orthorhombic In3Te3I [Pnma]
functional: r2SCAN+rVV10
conventional cell volume (Z = 4): 1020 Å³
volume per atom: 36.43 Å³

orthorhombic In2Te [Cmcm]
functional: DFT (PBEsol)
conventional cell volume (Z = 4): 362.8 Å³

tetragonal ordered Ca0.25Sr0.75S [P4/mmm]
functional: DFT-LDA
conventional cell volume (8 atoms): 198.8 Å³

rhombohedral antimony selenide
functional: PBE+D3(BJ)
conventional cell volume (hexagonal axes, 15 atoms): 393.0 Å³

monoclinic Co(IO3)4 [P21]
functional: r2SCAN+U
conventional cell volume: 495.4 Å³
number of formula units Z: 2

RbLiCl2 [P4/nmm]
functional: DFT (r2SCAN)
conventional cell volume: 208.1 Å³
number of atoms in the cell: 8

Nb3C [Pmmn]
functional: PET-MAD-S 1.6 (machine-learned potential)
conventional cell volume (8 atoms): 122.9 Å³
volume per atom: 15.37 Å³

orthorhombic Mg3HgTe2Se2 [Cmm2]
functional: PET-OMat-S (machine-learned potential)
conventional cell volume: 500.5 Å³
number of atoms in the cell: 16

CsTlLuF5 [C2221]
functional: DFT (PBE)
conventional cell volume: 661.1 Å³
number of atoms in the cell: 32

monoclinic HfZr2Ni3PdAs4 [Pm]
functional: DFT (r2SCAN)
conventional cell volume: 181.2 Å³
number of atoms in the cell: 11

Hf2NiZnN [P4/nmm]
functional: DFT (PBEsol)
conventional cell volume (10 atoms): 135.6 Å³

monoclinic In5Al [C2/m]
functional: HSE12s
remark: doubtful: it relaxed to a cell whose proportions differ from the given one's by over 8%
conventional cell volume: 300.7 Å³
number of atoms in the cell: 12
volume per atom: 25.06 Å³